DFT results

| Crystal | Symmetry | Functional | Remark | Total magnetic moment [μB/formula unit] |
|---|---|---|---|---|
| cubic Co₂ZrSc | #225 | DFT-HSE06 | doubtful | 1.17 |